Simulation summary

zinc-blende AlSb by r2SCAN+D4 → ΔE_f -0.2 eV per atom [measured: formation enthalpy -50.2 kJ/mol]
BiCaRbF6 (#174) by DFT-r2SCAN → ΔE_f -3.2 eV per atom
In2LaBa (#65) by PBEsol with the coupling to phonons → electronic specific heat coefficient γ 11.16 mJ/(mol K²)
Ni3W (#59) by DFT-r2SCAN → volumetric mass density 12.91 g/cm3, energy relative to competing phases -10 meV atom⁻¹, cohesive energy per atom 5.55 eV per atom, density of states at the Fermi level 0.63 per eV per atom